Simulation summary

r²SCAN run on hexagonal Hf2PTe (P63/mmc) finished: product of resistivity and electron mean free path along the least favourable axis = 36.9 ×10⁻¹⁶ Ω m²
r²SCAN run on orthorhombic Er3GaS6 (Cmc21), at 600 K finished: frequency below which phonons contribute 50% of κL = 38 cm⁻¹, frequency below which phonons contribute 90% of κL = 91 cm⁻¹